First-principles data

rhombohedral MgO in R-3m, no. 166, at 300 kelvin by r2SCAN → phonon frequency at 50% of cumulative κ_lat (grain size 100 nm) 250 cm-1, phonon frequency at 90% of cumulative κ_lat (grain size 100 nm) 402 cm-1
tetragonal TiZn2Ga in P4/mmm, no. 123 by vdW-DF2 → elastic Debye temperature θD 358.1 K
cubic MnFeCoSi in F-43m, no. 216 by r2SCAN → g(EF) 0.65 per eV per atom
hexagonal RbZnBe3F9 in P-6c2, no. 188, interstitial beryllium, in the growth environment that most promotes this defect by r²SCAN with HSE06 band edges (remark: further charges may be stable) → midgap formation energy 1.67 eV
triclinic Zn3Sb2(NH3)12S8·2NH3 in P-1, no. 2 by r²SCAN+rVV10 → mean atoms-in-molecules (AIM) basin volume for Zn 11.6 Å3, mean atoms-in-molecules (AIM) basin volume for Sb 18.6 Å3, mean atoms-in-molecules (AIM) basin volume for N 16.8 Å3, mean atoms-in-molecules (AIM) basin volume for H 3.8 Å3, mean atoms-in-molecules (AIM) basin volume for S 34.5 Å3
Pm-3n Nb3Sn(100) on Pca21 Bi2MoO6(100) by r²SCAN+rVV10 (remark: this method failed a lab check: work of separation) → work of separation per unit area 2.76 J m-2
cubic YSc6Se8 in Fm-3m, no. 225 by r2SCAN → Vzz(Y) 0.00 ×10²¹ V/m², Vzz(Sc) -0.44 ×10²¹ V/m², electric field gradient asymmetry η at the scandium nucleus 0.24, unsigned quadrupole coupling constant (QCC) of Sc 2.37 MHz, frequency of the uppermost Sc NQR line 0.504 MHz
orthorhombic NbBeBi in Cmcm, no. 63 by r²SCAN+rVV10 → color coordinate L* 75, CIELAB red-green coordinate a* 0.00, yellowness (b*) -1, colour coordinate C* (CIELAB) 1
tetragonal ThAl4C4 in I4/m, no. 87, valence-band holes by r²SCAN + SOC (remark: The undoped crystal's own electrons and holes change the coefficient by 10 μV/K or more up to 10¹⁹ per cm³ at 300 K, up to 10²⁰ at 600 K and up to 10²⁰ at 900 K, and the second set's often at heavier doping and lower temperature too. Those values, of which some even have their sign reversed, hang on the gap, and on giving electrons and holes the same relaxation time. r2SCAN usually makes a gap too narrow. HSE06 gives these bands a gap of 0.35 eV) → Seebeck coefficient α for a doping density of 1e+18/cm³ at 900 K -56 μV/K, Seebeck coefficient α for a doping density of 1e+19/cm³ at 900 K -46 μV/K, Seebeck coefficient α for a doping density of 1e+20/cm³ at 900 K 58 μV/K, Seebeck coefficient α for a doping density of 1e+21/cm³ at 900 K 159 μV/K
Si, complex of carbon at an interstitial site and nitrogen at an interstitial site by HSE06 → transition level ε(-/0) measured from the VBM 0.86 eV, transition level ε(-/0) measured down from the CBM 0.28 eV
rhombohedral Sc4IrCu2Al in R-3m, no. 166, scandium-site zirconium (next to 3 Al, 4 Cu, 1 Ir and 6 Sc), sublattice concentration 1/16 by r2SCAN → electronic DOS in a window of about ±0.4 eV centered on the Fermi energy 0.575 states/eV per atom
Cu2FeInS4 in I-42m by r2SCAN → Vzz(Cu) -0.81 ×10²¹ V/m², electric field gradient asymmetry η at the copper nucleus 0.20, unsigned quadrupole coupling constant (QCC) of Cu 4.30 MHz, frequency of the uppermost Cu NQR line 2.17 MHz, Vzz(Fe) -0.78 ×10²¹ V/m², electric field gradient asymmetry η at the iron nucleus 0.34
Pb4SnSe5 in C2/m by HSE06 → cell parameter a 14.41 Å, unit-cell parameter b 4.342 Å, length of lattice vector c 10.64 Å, theoretical density 7.697 g/cm³, mean nearest-neighbor separation 3.052 Å, cell angle beta (conventional cell) 119.5 °
BaSiO3 in P-1 by HSE06 → calculated minimum vertical gap between the valence and conduction bands 5.94 eV, calculated Eg (with SOC) 5.94 eV
Ge8As7Se78S7 glass (at.%) by r2SCAN (remark: a learned potential made the glass) → static k value 8.789
tetragonal BaCuIn3 in I4mm, no. 107 by r2SCAN → position of the reflectivity dip 540 nm, reflectance at the dip 52 %
triclinic SrFeN2 in P-1, no. 2 by r2SCAN → DOS effective mass md* of the conduction band 4.8 m_0, effective density of states in the conduction band at 300 K 2.6e+20 per cm³, energy of the next same-spin conduction band above the lowest conduction band 0.01 eV, hole effective mass 4.4 m_0, valence band DOS mass 3.9 m_0, NV (300 K) 1.9e+20 per cm³
monoclinic Ni(H2PO2)2·6H2O in C2/c, no. 15 by HSE06 → calculated VBM–CBM gap 6.28 eV
monoclinic C7H15NO4 in P21, no. 4 by r²SCAN+rVV10 → elastic constant C11 25.1 GPa, elastic constant C12 17.4 GPa, elastic constant C13 12.8 GPa, elastic constant C22 29.1 GPa, elastic constant C23 17.9 GPa, elastic constant C33 33.9 GPa
amorphous Ga0.6Si0.4O1.7 on 4H-SiC by r²SCAN with hybrid band edges (remark: a learned potential made the glass; this method failed a lab check: barrier for electrons) → conduction band offset (Ga0.6Si0.4O1.7 relative to 4H-SiC) -0.105 eV
monoclinic CaGe2NbO7 in C2, no. 5 by r²SCAN shifted to the HSE06 gap → calculated absorption onset relative to the band gap 0.04 eV, threshold energy for direct absorption of 10 per micrometer 2.25 eV, absorption coefficient at 589 nm from direct transitions 0.00 per μm, limiting efficiency of a 0.5-micrometre-thick solar cell based on the direct absorption spectrum 11.7 %
triclinic C16H18N2O in P-1, no. 2 by r²SCAN+rVV10 → nitrogen 2p occupation number per atom 3.8, centre of gravity of the occupied N 2p states with respect to the top of the valence band -4.63 eV
tetragonal La5TiIn2N2 in I4/mmm, no. 139 by r2SCAN → heat of formation -0.95 eV/atom
Ba2HoInSe5 in Cmc21 by r²SCAN and r²SCAN+rVV10 → high-frequency relative permittivity 6.12, ionic permittivity 6.98, refractive index 2.47, birefringence 0.094, normal-incidence reflectance below the band gap 0.180, electronic polarizability 40.0 Å³ per formula unit
Sc2Co3Ru in R-3m by r2SCAN → magnetic moment 0.74 μB/atom
trigonal Na2BaCoV2O8 in P-3, no. 147 by HSE06 → high-frequency relative permittivity 3.52, refractive index 1.88, birefringence 0.035, normal-incidence reflectance below the band gap 0.093, electronic polarizability 20.3 Å³ per formula unit
Lu3AlO6 in R3, at 9 GPa by PBEsol → mean atomic volume 11.4 Å³ per atom
orthorhombic CdZn5O6 in C222, no. 21, neutral zinc-site vacancy (site 2 of 3), 24-atom cell, chemical potentials of the pure elements by MS-B86bl (remark: doubtful: it includes the strain energy of another functional's geometry) → E_f 4.99 eV
orthorhombic BaSr3Si2 in Pmc21, no. 26 by HSE06 + SOC → undoped thermopower at 300 K with ∇T along c -494 μV/K, undoped thermopower at 600 K with ∇T along c -229 μV/K, undoped thermopower at 900 K with ∇T along c -188 μV/K
orthorhombic EuGa2 in Imma, no. 74 by r2SCAN → bulk modulus K 55 GPa
orthorhombic Cr2O5 in Cmcm, no. 63 by HSE06 → maximum absolute site-projected moment within Cr spheres 0.78 μ_B, maximum absolute site-projected moment within O spheres 0.15 μ_B
KSmS2 in R-3m, at 600 K by r²SCAN+rVV10 → phonon thermal conductivity in the a direction inside one 100 nm grain 2.2 W m-1 K-1, intragrain lattice thermal conductivity along b for a grain size of 100 nm 2.2 W m-1 K-1, κL along c in a single 100 nm grain 0.91 W m-1 K-1